Computed values

[PBEsol+DMFT] NiGe (P213), -2% uniaxial strain along [111]: electronic specific heat coefficient Cel/T = 1.216 mJ/(mol K²)
[r²SCAN] ZrTi2GaC (P4/mmm): formation energy relative to the convex hull = 96 meV/atom, cohesive energy (E_coh) = 5.77 eV/atom, DOS at EF = 0.44 per eV per atom, bare Sommerfeld coefficient = 5.20 mJ/(mol K²), D_calc = 5.70 g/cm^3
[r²SCAN] zirconium ruthenium sulfide Zr3RuS6 (R-3): formation energy relative to the convex hull = 67 meV/atom, cohesive energy (E_coh) = 5.66 eV/atom, DOS at EF = 0.44 per eV per atom, bare Sommerfeld coefficient = 10.4 mJ/(mol K²), D_calc = 4.84 g/cm^3
[r2SCAN+rVV10] non-crystalline Si0.9B0.1O0.65N0.86 (remark: a learned potential made the glass): S_vib(300 K) = 1.30 k_B per atom, vibrational zero-point energy = 112 meV/atom